formula	symmetry	theory	result
ordered Mg0.5Cd0.25Hg0.25Se	Cm, No. 8	GGA-PBEsol	unit cell volume (16 atoms) 436.5 Å³
BaLa2TiO5	Immm	r2SCAN+U	unit cell volume (18 atoms) 281.9 Å³